DFT results

formula, symmetry, functional, result
V2Co2Pd, P4/mbm, r²SCAN, absolute value of the nuclear quadrupole coupling constant of cobalt 43.3 MHz; Co NQR frequency ν_NQR (highest line) 9.12 MHz; electric field gradient V_zz at Pd 1.00 ×10²¹ V/m²; asymmetry parameter of the electric field gradient at Pd 0.00; absolute value of the nuclear quadrupole coupling constant of palladium 16.0 MHz; Pd NQR frequency ν_NQR (highest line) 4.80 MHz
AcAg2BS4, I222, r²SCAN, absolute value of the nuclear quadrupole coupling constant of boron 0.229 MHz; B NQR frequency ν_NQR (highest line) 0.115 MHz; electric field gradient V_zz at S 8.51 ×10²¹ V/m²; asymmetry parameter of the electric field gradient at S 0.73; absolute value of the nuclear quadrupole coupling constant of sulfur 14.3 MHz; S NQR frequency ν_NQR (highest line) 7.74 MHz
NaLiSb2S4, C2, r²SCAN, absolute value of the nuclear quadrupole coupling constant of lithium 0.046 MHz; Li NQR frequency ν_NQR (highest line) 0.026 MHz
Rb2VBr4, I4/mmm, r2SCAN+U+rVV10, absolute value of the nuclear quadrupole coupling constant of vanadium 1.91 MHz; V NQR frequency ν_NQR (highest line) 0.409 MHz